Computed values

Q: What does r2SCAN give for hexagonal TiCo6Si6 in P6/mmm?
A: The Fermi-level density of states is 0.31 per eV per atom.

Q: What does HSE06+BSE give for YTaO4 in Cmc21 (-3% uniaxial strain along [001])?
A: The E_B of the lowest-lying direct exciton is 0.556 eV, the optical gap (lowest bright exciton) is 4.768 eV and the n(589 nm) with excitonic effects is 2.222.

Task: estimate the HSE06 with spin–orbit coupling result for n-type conduction in orthorhombic TlIn3F10 in Pmma.
Answer: thermopower S with 1e+18 carriers/cm³ at 600 K -623 uV/K, thermopower S with 1e+19 carriers/cm³ at 600 K -425 uV/K, thermopower S with 1e+20 carriers/cm³ at 600 K -232 uV/K and thermopower S with 1e+21 carriers/cm³ at 600 K -65 uV/K

Task: estimate the r2SCAN+U result for trigonal CaMgNiF6 in P-31c.
Answer: effective density of states for holes at T = 300 K 3.9e+21 cm⁻³, energy separation to the next valence band of the same spin 0.00 eV and separation of the valence-band edges of the two spin channels 0.15 eV

Task: estimate the r2SCAN result for orthorhombic Al2SnO4 in Ama2.
Answer: gravimetric heat capacity at constant volume (298 K) 0.517 J/g·K

Task: estimate the r2SCAN result for hexagonal CuRhO2 in P6_3/mmc.
Answer: ΔE_f -0.80 eV/atom

Q: What does r2SCAN give for Sc4GaGeC2 in P-6m2?
A: The Sc 3d PDOS at E_F (states/eV/Sc atom) is 0.19, the Ga 4s PDOS at E_F (states/eV/Ga atom) is 0.051, the Ga 4p PDOS at E_F (states/eV/Ga atom) is 0.57, the Ge 4s PDOS at E_F (states/eV/Ge atom) is 0.025, the Ge 4p PDOS at E_F (states/eV/Ge atom) is 0.32 and the C 2p PDOS at E_F (states/eV/C atom) is 0.023.

Q: What does r2SCAN give for tetragonal Tc3Co4Si in I4/mmm?
A: The calculated density is 9.48 g/cm³, the decomposition energy (negative if stable) is 171 meV atom⁻¹, the energy of cohesion is 5.27 eV/atom and the DOS at E_F is 0.41 per eV per atom.

Task: estimate the r2SCAN+rVV10 result for C2H8CuMoN2O4 in P21/c.
Answer: absolute value of eQV_zz/h at the molybdenum nucleus 1.80 MHz and frequency of the uppermost Mo NQR line 0.490 MHz

Task: estimate the HSE06 result for orthorhombic Au3In in Pmmn.
Answer: lowest Γ-point phonon frequency excluding acoustic modes (imaginary reported as negative) 46.95 cm^-1

Task: estimate the r2SCAN result for a (10-10)-oriented surface of rhombohedral Ca4In3 in R-3 (8.3 Å film).
Answer: mean nearest-neighbour distance 3.247 Å, film thickness t from the outermost nuclear positions 7.853 Å and shortest interatomic distance 3.163 Å

Task: estimate the HSEsol result for YCrO4 in I41/amd (remark: in its own antiferromagnetic order).
Answer: total magnetic moment per atom 0.00 μ_B/atom